Calculated properties

When cubic In<sub>2</sub>MnZnF<sub>6</sub> (Fm-3m) ([110] axis strained uniaxially by -3%) is calculated with HSEsol, the net magnetic moment is 0.50 μB per atom.
When rhombohedral Ca<sub>2</sub>AgRuO<sub>6</sub> (R3) (at 300 kelvin) is calculated with DFT-r2SCAN, the frequency below which heat is carried (50%) is 57 cm-1 and the frequency below which heat is carried (90%) is 148 cm-1.
When tetragonal Ti<sub>2</sub>WAl (P4/mmm) is calculated with PET-MAD-S 1.6 (machine-learned potential), the elastic constant C44 is 71.97 GPa, the Poisson's ratio (Hill average) is 0.314, the longitudinal speed of sound in a polycrystal is 5.263 km/s, the transverse speed of sound in a polycrystal is 2.740 km/s and the elastic Debye temperature is 361.8 K.
We ran DFT-r2SCAN on Pt12Sn3Bi (P4/mmm) and found that its reflectance (450 nm) is 62 %, its reflectance (550 nm) is 60 %, its reflectance (633 nm) is 62 % and its reflectance (650 nm) is 61 %.